DFT results

With r2SCAN+rVV10, we obtain for Br5 Ca1 In1 Rb2 in #36 a quadrupole coupling size (In) of 127 MHz and a highest NQR line (In) of 21.2 MHz.
Calculations on Al1 Cu1 Ga1 Hf1 in #47 with DFT-r2SCAN yield a calculated band gap with spin-orbit coupling of 0.00 eV.
Calculations on Co1 Fe2 in #65 with DFT-r2SCAN yield a mean phonon frequency (Fe) of 236 cm-1 and a mean phonon frequency (Co) of 226 cm-1.
Calculations on O6 P2 Pd1 in #15 with DFT-r2SCAN yield a field gradient Vzz (P) of -6.44 ×10²¹ V/m² and a field gradient's asymmetry (P) of 0.72.